DFT results

Tl8PaSe6 in #148 / r²SCAN+rVV10 / hole effective mass along c: 39 mₑ
RbBa2CrCl8 in #2 / r²SCAN+U+rVV10 / hole effective mass at 12° from the b axis: 3.9 mₑ / hole mass 15° off [10−1]: 20 mₑ / hole mass 23° off [1−11]: 39 mₑ
C4H5N3BrCl in P-1 / r²SCAN+rVV10 / m* of holes at 16° from the normal to (100): 0.82 mₑ / hole effective mass at 11° from the b axis: 2.0 mₑ
Rb2NpS4 in #139 / r²SCAN+rVV10 / in-plane (ab) hole effective mass: 1.1 mₑ / hole effective mass along c: 1.2 mₑ